Computed values

Be₄O₇W (P6₃mc, no. 186), ion: Cu, by: interstitial, directions: 1; r²SCAN (on a learned potential's structures, which DFT didn't relax again where its forces were small, with any size correction from that potential's own relaxations); migration barrier for interstitial Cu 2.78 eV
Ga₂MgO₄ (R3m, no. 160); r2SCAN; energy of formation -2.4 eV per atom